Simulation summary

We ran DFT-r2SCAN on Sr3SiSe in P3m1 and found that its conventional cell volume is 173.0 Å³, its number of formula units Z is 1 and its volume per atom is 34.61 Å³. When InAl3 in P63/mmc is calculated with DFT-PBE, the conventional cell volume is 156.3 Å³, the number of atoms in the cell is 8 and the volume per atom is 19.54 Å³. We ran r²SCAN+SOC on In₃Cu₃NbTa in #99 and found that its conventional cell volume (Z = 1) is 136.9 Å³. We ran MS1 on chromium monoarsenide (CrAs) in #109 and found that its conventional cell volume (Z = 4) is 132.9 Å³.